crystal	symmetry	method	remark	total spin moment [μB per formula unit]
Tl2GaTi(AsO4)3	Cc	r2SCAN meta-GGA	-	0.00
KLiC12	P6/mmm	r2SCAN meta-GGA	-	0.00
Y3B4F2	Immm	r2SCAN meta-GGA	-	0.00
Zn2InO2(BO3)	No. 55	r2SCAN meta-GGA	-	0.00
TaGe2	P6222	DFT (PBE)	-	0.00
iron arsenide (FeAs)	No. 194	LDA (VWN)	not the ground state	0.74
VN2H2	No. 164	r2SCAN meta-GGA	the magnetic order is undecided	1.0
Mn2AlCoC4	C2	DFT (PBEsol)	another spin order may be lower	1.04
Rb2Ta15O32	No. 148	r2SCAN meta-GGA	-	1.00
CuZnAl2GeAs3Se2	C222	r2SCAN meta-GGA	-	0.00
Cs2(IO3)I	R3m	r2SCAN+rVV10	-	0.00
Cs2RbH3	No. 164	DFT (PBEsol)	-	0.00